Simulation summary

Formula	Space group	System	Theory	Remark	Result
silicon monoselenide (SiSe)	Cmcm	-	HSE06	-	calculated VBM–CBM gap 1.12 eV
SrGe(PO<sub>4</sub>)<sub>2</sub>	C2/c	electrons	r2SCAN + SOC	-	max. power factor/τ (T = 300 K) 5.1 ×10¹⁰ W/(m K² s); max. power factor/τ (T = 600 K) 15 ×10¹⁰ W/(m K² s); max. power factor/τ (T = 900 K) 25 ×10¹⁰ W/(m K² s)
TlBiS2	R3m	on the lattice of TlBiSe2	HSE06	-	lowest zone-center optical phonon frequency (negative if imaginary) 20.10 cm-1
TlTaS3	Pnma	Tl vacancy, in the growth that favours it most	r2SCAN with HSE06 band edges	further charges may be stable	defect formation energy at mid-gap 0.36 eV
HfAuAl	F-43m	-	GGA-PBEsol	-	V/N 20.1 A^3/atom
Li<sub>2</sub>Pd<sub>5</sub>Te	I4/mmm	-	r²SCAN	-	bulk elastic modulus 122 GPa
Ga<sub>3</sub>AlSe<sub>4</sub>	P6<sub>3</sub>mc	neutral Se monovacancy (V<sub>Se</sub>)	r2SCAN+D4	-	change in total supercell magnetisation on introducing a vacancy 0.00 μB
CsSCN	Pnma	-	r²SCAN	-	r2SCAN-calculated gap in the absence of spin-orbit effects 4.69 eV
Y<sub>2</sub>Zn<sub>5</sub>In	Cmcm	-	r²SCAN	-	bare Drude plasma energy 3.23 eV; unscreened plasma energy (minimum over polarisation directions) 2.42 eV; lowest plasmon energy ħω_pl 12.87 eV; plasmonic quality factor −ε<sub>1</sub>/ε<sub>2</sub> at 633 nm 0.38; solar absorptance α<sub>s</sub> (opaque) 40 %; luminous transmittance of a 10 nm thick film 30 %
wulfenite (lead molybdenum oxide)	-	-	r²SCAN	-	density of states effective mass for electrons 4.7 m0; effective density of states for electrons at T = 300 K 2.5e+20 cm⁻³; ΔE to next CB 0.44 eV; effective mass of holes 1.6 m0; valence band DOS mass 4.6 m0; valence band effective density of states N<sub>v</sub> at 300 K 2.5e+20 cm⁻³
YCuOSe	P4/nmm	-	GW (G₀W₀@r2SCAN)	-	quasiparticle weight at the valence band maximum 0.74; quasiparticle renormalization factor Z at the CBM 0.81
CaSb<sub>2</sub>O<sub>4</sub>	C2/m	electrons	HSE06 + SOC	-	max. power factor/τ (T = 300 K) 9.7 ×10¹⁰ W/(m K² s); max. power factor/τ (T = 600 K) 21 ×10¹⁰ W/(m K² s); max. power factor/τ (T = 900 K) 39 ×10¹⁰ W/(m K² s)